Computed values

Q: What does r²SCAN+rVV10 give for CdTlBrCl2 [Cmcm, orthorhombic]?
A: The calculated energy gap is 3.02 eV.

Q: What does r2SCAN give for Pt6Sr2SiP [R-3m, rhombohedral]?
A: The reflectance at a wavelength of 450 nm is 48 %, the reflectance at a wavelength of 550 nm is 49 %, the reflectance at a wavelength of 633 nm is 48 % and the reflectance at a wavelength of 650 nm is 48 %.

Task: estimate the r2SCAN result for Cu2Pd2Li [Amm2, orthorhombic].
Answer: cell volume per atom 12.8 Å³/atom

Q: What does r2SCAN give for a (110) slab of Sn3La5 [I4/mcm, tetragonal] (outermost layer La2Sn2, subsurface 2 La and, on the other side, outermost layer 2 La, subsurface Sn)?
A: The surface energy γ̄ (mean of top and bottom surfaces) is 0.90 J m-2 and the azimuthally averaged mean surface stress (tensile > 0) is 0.7 N/m.

Q: What does r²SCAN with HSE06 band edges give for Si on O's site in Dy2O3 [Ia-3]?
A: The zero-phonon line energy E_ZPL for capture of a hole by the defect with charge +3 is 3.22 eV, the mean energy of the phonons coupled to hole capture by a centre of charge +3 is 50 meV and the emission peak energy for radiative hole capture in charge state +3 is 2.26 eV.

Task: estimate the r²SCAN+rVV10 result for Ag2NaSbS4 [I-42m, tetragonal].
Answer: average Bader volume per Na atom 10.7 Å³, average Bader volume per Ag atom 22.9 Å³, average Bader volume per Sb atom 19.1 Å³ and average Bader volume per S atom 30.7 Å³

Q: What does r2SCAN give for amorphous Al0.5Si0.5O0.39N0.91 deposited on GaN (remark: a learned potential made the glass)?
A: The insulator density is 2.695 g/cm³ and the insulator ε∞ is 3.423.

Q: What does r²SCAN+U give for NbMnMg2O6 [P1, triclinic]?
A: The principal component of the electric field gradient at the manganese site is -4.06 ×10²¹ V/m², the quadrupole asymmetry parameter for manganese is 0.23, the absolute value of eQV_zz/h at the manganese nucleus is 32.4 MHz, the highest NQR transition frequency for Mn is 9.61 MHz, the principal component of the electric field gradient at the niobium site is -9.19 ×10²¹ V/m² and the quadrupole asymmetry parameter for niobium is 0.20.